Calculated properties

r2SCAN and r2SCAN+rVV10 gives Cd5 S4 Se1 (R3m) (remark: signs depend on the cell's orientation) a Pockels coefficient r33 of -3.84 pm/V, a Pockels coefficient r22 of 2.66 pm/V, a Pockels coefficient r13 of 1.72 pm/V and a Pockels coefficient r51 of 1.71 pm/V.
r2SCAN gives PuRu3B2 (P6/mmm) an unsigned quadrupole coupling constant (QCC) of B of 0.068 MHz and a highest NQR transition frequency for B of 0.034 MHz.
r2SCAN gives marcasite-type osmium ditelluride an ε_∞ of 16.3, a phonon contribution to the static permittivity of 6.95, a refractive index n of 4.04, a Δn of 0.383, an electronic zero-frequency reflectivity R(0) of 0.364 and an electronic polarisability of 13.9 Å³ per formula unit.
r2SCAN+rVV10 gives La2BC (C2/m) an EFG V_zz (B) of -1.91 ×10²¹ V/m², a η of the EFG at B of 0.07, an unsigned quadrupole coupling constant (QCC) of B of 1.87 MHz, a highest NQR transition frequency for B of 0.938 MHz, an EFG V_zz (C) of -1.90 ×10²¹ V/m² and a η of the EFG at C of 0.15.